Calculated properties

[r2SCAN] hexagonal Zr2V12P7 (P-6, No. 174): mean atomic volume = 13.4 Å³/atom
[r2SCAN] monoclinic Fr2Tl3Pb (C2/c, No. 15): E_f = -0.17 eV/atom
[r2SCAN] Zr0.767Ti0.233C (Fm-3m, No. 225), randomly substituted solid solution: mean atomic volume = 12.4 Å³/atom
[r2SCAN] orthorhombic Bi2MgO5 (Pbca, No. 61), (102) slab: surface formation energy = 0.88 J/m2
[r2SCAN] 4H-ZnS: E_f = -0.98 eV/atom [measured: ZnS (sphalerite, F-43m): formation enthalpy = -206.9 kJ/mol (298 K)]
[r2SCAN] tetragonal YbFe2P2 (I4/mmm, No. 139): D(E_F) = 0.59 per eV per atom
[r2SCAN] rhombohedral Mg2Ni3Ge2 (R3m, No. 160): bare plasma frequency ω_pl = 4.83 eV, √⟨v_F²⟩ = 5.06 ×10⁵ m/s, interconnect figure of merit ρλ = 11.9 ×10⁻¹⁶ Ω m², ω_p,min = 4.20 eV, maximum plasma energy ħω_p = 5.12 eV, ρ_0λ along the best axis = 11.1 ×10⁻¹⁶ Ω m²
[r2SCAN with spin–orbit coupling] příbramite (CuSbSe2), holes (remark: The undoped crystal's own electrons and holes change the coefficient by 10 μV/K or more up to 10¹⁸ per cm³ at 600 K and up to 10²⁰ at 900 K, and the second set's often at heavier doping and lower temperature too. Those values, of which some even have their sign reversed, hang on the gap, and on giving electrons and holes the same relaxation time. r2SCAN usually makes a gap too narrow): maximum S²σ/τ at 300 K = 11 ×10¹⁰ W/(m K² s), maximum S²σ/τ at 600 K = 30 ×10¹⁰ W/(m K² s), maximum S²σ/τ at 900 K = 48 ×10¹⁰ W/(m K² s)
[r2SCAN+rVV10] IrO2(101) deposited on TiO2(101) [P4_2/mnm]: closest atomic contact across the interface = 1.97 Å, interfacial dipole = -0.31 eV
[LDA] orthorhombic Al3NP2 (Imm2, No. 44): bulk elastic modulus = 115 GPa
[MACE-MPA-0 (machine-learned potential)] trigonal In3AlP2Sb2 (P3m1, No. 156): polycrystalline shear modulus in the Voigt-Reuss-Hill approximation = 18.81 GPa, Young's modulus (Voigt–Reuss–Hill average) = 50.57 GPa, second-order elastic constant C11 = 77.57 GPa, second-order elastic constant C12 = 42.86 GPa, second-order elastic constant C13 = 35.86 GPa, second-order elastic constant C33 = 103.7 GPa
[HSE06] triclinic Al3InP2AsSb (P1, No. 1): avg. distance from Al to its 4 NNs = 2.473 Å